DFT results

We ran r²SCAN+U+rVV10 on NaTlMoBr6 (P-31c, trigonal) and found that its unit cell volume (18 atoms) is 543.8 Å³.